Hg3AsS4Br (P63mc) was studied in AM05, where its conventional cell volume equals 483.1 Å³ and its number of formula units Z equals 2.
Within r²SCAN+rVV10, GeSb2S7 (P1, triclinic) is found to have a conventional cell volume of 1027 Å³, a number of formula units Z of 4 and a volume per atom of 25.68 Å³.
Within PBE, Li6HgCl8 (Fm-3m, cubic) is found to have a conventional cell volume (Z = 4) of 1156 Å³.
Within r²SCAN, Be35MoSe36 (Cm, monoclinic) is found to have a conventional cell volume of 2586 Å³ and a number of formula units Z of 2.
Na2(OH)2·3H2O (Cmm2, orthorhombic) was studied in r²SCAN+rVV10, where its conventional cell volume (Z = 2) equals 243.0 Å³.
nitratine (NaNO3) (R-3c, rhombohedral) was studied in PET-OMAD-S (machine-learned potential), where its conventional cell volume (hexagonal axes, 30 atoms) equals 374.4 Å³.
CaAg2SiSe2S2 (C2, monoclinic) was studied in r²SCAN, where its conventional cell volume (Z = 2) equals 366.2 Å³.
Within SevenNet-0 (machine-learned potential), Ti4CdC2As (P-6m2) is found to have a conventional cell volume of 115.8 Å³, a number of atoms in the cell of 8 and a volume per atom of 14.47 Å³.